Simulation summary

DFT-LDA predicts that hexagonal Al2NP (P-6m2) has a conventional cell volume (4 atoms) of 76.57 Å³.